- SmRhGe [No. 62]: r²SCAN TCR at 300 K 0.35 % per K, ρ(77 K) 14 μΩ·cm, 8 nm wire resistivity at 300 K along the best of three axes 74 μΩ·cm, current-weighted carrier mean free path ℓ (300 K) 3.2 nm, Drude relaxation time at 300 K 7.3 fs, electron thermal conductivity k_e at 300 K (WF law) 9.9 W/m-K
- Ba3Sb4O [P21/c], (011) surface, ending in Sb over Sb: r2SCAN+rVV10 workfunction 4.2 eV